At the r²SCAN level, La3BCCl3 in P21/m shows an electrons per atom (filled shells, La 5d) of 1.8, a band centre from the Fermi level (filled shells, La 5d) of -3.16 eV, an electrons per atom (filled shells, La 4f) of 0.2, a band centre from the Fermi level (filled shells, La 4f) of -2.72 eV, an electrons per atom (filled shells, B 2p) of 2.2 and a band centre from the Fermi level (filled shells, B 2p) of -3.46 eV.
According to r²SCAN+rVV10, orthorhombic Br5NaTl4 in No. 71 has an energy above hull of 38 meV/atom, a cohesive energy of 2.88 eV/atom, a density of 6.10 g/cm³ and a formation energy with spin-orbit coupling of -1.018 eV/atom.
At the r²SCAN level, Cs2TlSc3F12 in R-3m shows a r2SCAN gap without the coupling of 5.43 eV.
At the r²SCAN+rVV10 level, orthorhombic KLiNp2Se4 in No. 63 shows an electrons per atom (filled shells, K 3p) of 6.0, a band centre from the valence band top (filled shells, K 3p) of -14.37 eV, an electrons per atom (filled shells, Np 6d) of 1.9, an electrons per atom (filled shells, Np 5f) of 4.2, a band centre from the valence band top (filled shells, Np 5f) of -0.82 eV and an electrons per atom (filled shells, Se 4p) of 4.7.
At the r²SCAN level, As in place of Si at the interface of SiO2 on 4H-SiC(0001) (1.74×10¹⁴ per cm²) (remark: energies inside the oxide are probably several eV too high; an idealized interface; this method failed its lab check) shows an energy relative to the main interface site (in place of Si, in the interior of 4H-SiC) of -0.02 eV, an energy relative to the main interface site (in place of Si, in the fifth atomic layer of 4H-SiC) of -0.03 eV, an energy relative to the main interface site (in place of Si, in the third atomic layer of 4H-SiC) of 0.00 eV, an energy relative to the main interface site (in place of Si, in the first atomic layer of 4H-SiC) of 0.13 eV and an energy relative to the main interface site (in place of Si, in the interior of SiO2) of 3.15 eV.
According to r²SCAN, monoclinic Ag3Ga4Mg4 in No. 12 has a colour CIELAB (L*) of 89, a colour CIELAB (a*) of -1, a colour CIELAB (b*) of 0.00 and a colour CIELAB (C*) of 1.
At the r²SCAN level, tetragonal PtZr5 in No. 123 shows an elastic constant (C11) of 177 GPa, an elastic constant (C12) of 78.9 GPa, an elastic constant (C13) of 91.4 GPa, an elastic constant (C33) of 115 GPa, an elastic constant (C44) of 62.0 GPa and an elastic constant (C66) of 37.1 GPa.
According to r²SCAN, hexagonal BaO3Tc has a net magnetic moment of 0.00 μB/atom.
According to r²SCAN, Na2Ti2O5 in C2/m has a density of 3.03 g/cm³, an energy above competing phases of 56 meV/atom and a cohesive energy of 5.72 eV/atom. Measurements on Na2Ti2O5 (orthorhombic) find a density of 3.42 g/cm³.
At the r²SCAN level, hexagonal NaS3Sc2 in No. 194 shows a volume of 19.4 Å³/atom.
At the r²SCAN+rVV10 with HSE06 band edges level, the SrO(100)/MgIn2S4(100) interface, fit 2 shows a valence offset (film less substrate) of 1.37 eV and a conduction offset (film less substrate) of 3.41 eV.
According to MS1, trigonal Fe2Si in No. 164 (+0.5% isotropic strain within the (0001) plane) (remark: doubtful) has a net magnetic moment of 0.67 μB/atom.
According to r²SCAN, monoclinic TiW4 in No. 12 has a states at Fermi level with spin-orbit coupling of 0.57 per eV per atom and a cohesive energy with spin-orbit coupling of 7.05 eV/atom.
According to r²SCAN, Na4Pd(PO4)2 in C2/m has a hole mass (at 20° from the normal to the ab plane) of 37 m_e.
At the r²SCAN+rVV10 level, tetragonal Bi2La4O in No. 139 shows a resistivity times mean free path along worst axis of 38.0 ×10⁻¹⁶ Ω m².
At the r²SCAN level, tetragonal BaIrTi in No. 129 shows an absorption of a small sphere in water (400 to 700 nm) of 20 μm²/μm³ and an absorption of a small sphere in water (700 to 1350 nm) of 6.2 μm²/μm³.
At the r²SCAN+rVV10 level, tetragonal Ba5Zn3 in No. 123 shows a colour CIELAB (L*) of 79, a colour CIELAB (a*) of -3, a colour CIELAB (b*) of 1 and a colour CIELAB (C*) of 3.
At the r²SCAN level, Be2SnSiAs4 in I-4 shows a quadrupole coupling size (As) of 138 MHz and a highest NQR line (As) of 72.8 MHz.
According to r²SCAN, tetragonal AlNi9Ta2 in No. 123 has a resistivity times mean free path along worst axis of 46.5 ×10⁻¹⁶ Ω m².
According to vdW-DF-cx, trigonal Ag3IrPt6 in No. 156 (remark: doubtful) has a density of states within about 0.2 eV of the Fermi level of 1.048 states/eV per atom.
According to r²SCAN, the (10-1) face of monoclinic AgO8V3 in No. 11 (terminated by half a layer of Ag, with O beneath, from the bulk band edges) has a surface ionization energy of 6.02 eV.
At the HSE level, orthorhombic Cd9Ga4Te11 in No. 25 shows a calculated least direct gap of 0.60 eV and a calculated band gap with spin-orbit coupling of 0.58 eV.
According to HSE06 + SOC, the Mg0.375Zn0.625O/Cd0.0625Zn0.9375O interface, (0001) orientation, at the in-plane lattice constant of ZnO has an electron barrier from the first layer into the second of -0.670 eV, a calculated first layer's gap of 3.341 eV and a calculated second layer's gap of 2.286 eV.
According to HSE, orthorhombic Co2MoTi3 in No. 42 has a density of states within about 0.2 eV of the Fermi level of 0.865 states/eV per atom.